Simulation summary

Within DFT (LDA), PdGeSe in P2₁3, #198 is found to have a magnetic moment of 0.00 μB per formula unit.